First-principles data

Task: estimate the Boltzmann equation in r²SCAN result for monoclinic ScGa3O5 (C2/m, monoclinic) (temperature: 300).
Answer: average lattice thermal conductivity at room temperature from the Boltzmann transport equation with r2SCAN 16.41 W/mK, minimum over directions of the r2SCAN lattice thermal conductivity (LTC) at room temperature 7.48 W/mK, maximum-to-minimum directional phonon thermal conductivity ratio at room temperature from the r²SCAN functional 4.1, mean relative phonon linewidth at room temperature (r2SCAN) 1.0 % and fraction of the phonon thermal conductivity carried by interband tunneling at room temperature (r2SCAN BTE) 1.72 %

Task: estimate the Boltzmann equation in r²SCAN result for triclinic LiLa2O2(AsO4) (P-1, triclinic) (temperature: 300).
Answer: average lattice thermal conductivity at room temperature from the Boltzmann transport equation with r2SCAN 4.66 W/mK, minimum over directions of the r2SCAN lattice thermal conductivity (LTC) at room temperature 2.99 W/mK, maximum-to-minimum directional phonon thermal conductivity ratio at room temperature from the r²SCAN functional 1.9, mean relative phonon linewidth at room temperature (r2SCAN) 1.9 % and fraction of the phonon thermal conductivity carried by interband tunneling at room temperature (r2SCAN BTE) 8.63 %